orthorhombic lithium trisilicate (Li₂Si₃O₇) (Pbcm), +0.8% axial strain in the [100] direction by DFT-PBEsol => E_strain 0.198 meV/atom, uniaxial stress σ (positive in tension) 0.661 GPa